Computed values

When Hf₃Fe₂Ga₄ (space group C2/m, #12) is calculated with r2SCAN meta-GGA, the N(EF) including spin-orbit coupling is 0.39 per eV per atom.

We ran r2SCAN meta-GGA on Hf₂MoZn₂ (space group Cmmm, #65) and found that its N(EF) including spin-orbit coupling is 0.71 per eV per atom.

We ran r2SCAN meta-GGA on YIr₆Ge₃Si (space group P-6m2, #187) and found that its N(EF) including spin-orbit coupling is 0.33 per eV per atom.

We ran r2SCAN meta-GGA on Fe₂RhPt (space group I4/mmm, #139) and found that its N(EF) including spin-orbit coupling is 0.53 per eV per atom and its cohesive energy with SOC is 5.17 eV/atom.

We ran r2SCAN meta-GGA on Hf₅VRh₄ (space group P4/mmm, #123) and found that its N(EF) including spin-orbit coupling is 0.72 per eV per atom and its cohesive energy with SOC is 6.32 eV/atom.

We ran r2SCAN meta-GGA on MgIr2Sn2 (space group P-3m1) and found that its N(EF) including spin-orbit coupling is 0.39 per eV per atom.

We ran r2SCAN meta-GGA on HfPt₆Al (space group P4/mmm, #123) and found that its N(EF) including spin-orbit coupling is 0.49 per eV per atom and its cohesive energy with SOC is 5.98 eV/atom.

We ran r2SCAN+rVV10 on Tl₃Ce₂PaS₆ (space group C2/m, #12) and found that its N(EF) including spin-orbit coupling is 0.67 per eV per atom.

When Hf10Ge7 (space group P-31m) is calculated with r2SCAN meta-GGA, the N(EF) including spin-orbit coupling is 0.44 per eV per atom.

When Ag₆TeS₂ (space group C2/m, #12) is calculated with r2SCAN+rVV10, the N(EF) including spin-orbit coupling is 0.013 per eV per atom.

When Ba2Pt2Au (space group Immm) is calculated with r2SCAN meta-GGA, the N(EF) including spin-orbit coupling is 0.38 per eV per atom.

When La₂Au₃Zn₄In (space group P-4m2, #115) is calculated with r2SCAN meta-GGA, the N(EF) including spin-orbit coupling is 0.61 per eV per atom.

When SrMgSn (space group P4/nmm, #129) is calculated with r2SCAN meta-GGA, the N(EF) including spin-orbit coupling is 0.04 per eV per atom.

When Ti₃CoTe (space group P2₁/m, #11) is calculated with r2SCAN meta-GGA, the N(EF) including spin-orbit coupling is 0.62 per eV per atom.

When Ba₆InSn₂ (space group Immm, #71) is calculated with r2SCAN meta-GGA, the N(EF) including spin-orbit coupling is 0.57 per eV per atom.

When LiPb₂IrO₆ (space group R3, #146) is calculated with r2SCAN meta-GGA, the N(EF) including spin-orbit coupling is 0.38 per eV per atom.